Calculated properties

## Ag2Ni2CaSrSi4 [C222]
vdW-DF-cx results
unit-cell volume: 352.8 Å³
number of formula units Z: 2

## HgPb4SeTe4 [I4mm]
DFT-LDA results
unit cell volume: 601.0 Å³
number of formula units Z: 2

## Mo2Hf4BN [P-3m1]
GGA-PBE results
volume of the conventional unit cell: 128.4 Å³
number of formula units Z: 1
volume per atom: 16.05 Å³

## Re6Fe7 [R-3m]
GGA-PBEsol results
volume of the unit cell (hexagonal axes): 468.1 Å³
number of atoms in the cell: 39

## MoTaS3Te [P2/m]
rVV10 results
volume of the unit cell (12 atoms): 251.9 Å³

## In2FeMnO6 [Pc]
r2SCAN meta-GGA results
unit cell volume (Z = 2): 226.0 Å³

## Fe9PdPt2 [P4/mmm]
PET-OMat-S (machine-learned potential) results
unit cell volume: 156.1 Å³
number of atoms in the cell: 12

## Ag2BeSiSe4 [I-4]
PET-OMat-S (machine-learned potential) results
unit cell volume: 366.2 Å³
number of atoms in the cell: 16
volume per atom: 22.89 Å³

## Nb2CrSiO10 [P-4]
r²SCAN+rVV10 results
cell volume V (14 atoms): 172.2 Å³

## Hg4CsCl5 [Cm]
r²SCAN+rVV10 results
unit cell volume: 623.2 Å³
number of formula units Z: 2

## ZnMo2Re2S8 [Imm2]
r2SCAN meta-GGA results
unit-cell volume: 454.0 Å³
number of atoms in the cell: 26

## LaV2Fe9 [R-3m]
r2SCAN meta-GGA results
volume of the conventional unit cell (hexagonal axes): 510.5 Å³
number of formula units Z: 3

## δ-YH2
RPBE results
unit-cell volume: 144.4 Å³
number of atoms in the cell: 12

## FeMoPSb [Pm]
vdW-DF-C09 results
remark: doubtful
unit-cell volume (8 atoms): 124.1 Å³

## PrAs [Fm-3m]
vdW-DF2 results
conventional cell volume: 243.4 Å³
number of formula units Z: 4

## CaCuScC3N6 [P63]
r²SCANh results
cell volume: 314.2 Å³
number of atoms in the cell: 24

## SnPt2S3Se3 [P3m1]
HSE06+D3 results
unit cell volume: 194.0 Å³
number of formula units Z: 1

## Cr4Ti4C3N [I4mm]
BEEF-vdW results
unit cell volume (Z = 2): 260.0 Å³

## Mg3CdS4 [P-43m]
HSE06 hybrid DFT results
cell volume V: 186.6 Å³
number of atoms in the cell: 8

## Zr3CN [Imm2]
HSE12s results
unit cell volume (10 atoms): 149.9 Å³
volume per atom: 14.99 Å³

## Sn4LiNaO6 [P-3m1]
SevenNet-0 (machine-learned potential) results
cell volume: 183.1 Å³
number of formula units Z: 1

## hcp Re [P63/mmc]
SevenNet-l3i5 (machine-learned potential) results
unit cell volume: 30.18 Å³
number of atoms in the cell: 2

## SnSi3C [Cm]
PET-OMAD-S (machine-learned potential) results
volume of the conventional unit cell (20 atoms): 350.0 Å³

## PbTe [P63/mmc]
r2SCAN meta-GGA results
unit-cell volume (4 atoms): 141.7 Å³

## IrMn3La2Si4 [P-4m2]
r2SCAN meta-GGA results
cell volume V: 181.9 Å³
number of atoms in the cell: 10

## MgIn2SiO6 [R3]
WC results
cell volume V (hexagonal axes, Z = 3): 316.5 Å³

## SmGd [P63/mmc]
MACE-MPA-0 (machine-learned potential) results
volume of the conventional unit cell (4 atoms): 132.6 Å³

## InHg2AgSe4 [Cm]
r2SCAN meta-GGA results
volume of the unit cell (Z = 2): 460.5 Å³

## Ti2CS [P63/mmc]
r2SCAN meta-GGA results
conventional cell volume: 99.68 Å³
number of atoms in the cell: 8
volume per atom: 12.46 Å³

## WCdMg2O6 [Imm2]
r2SCAN meta-GGA results
volume of the conventional unit cell (Z = 2): 298.0 Å³

## ScLuAl2O6 [P-6m2]
SevenNet-l3i5 (machine-learned potential) results
unit-cell volume: 120.3 Å³
number of formula units Z: 1
volume per atom: 12.03 Å³

## ZnHg2MgTe4 [P-4m2]
HSE06 hybrid DFT results
conventional cell volume: 266.1 Å³
number of formula units Z: 1
volume per atom: 33.27 Å³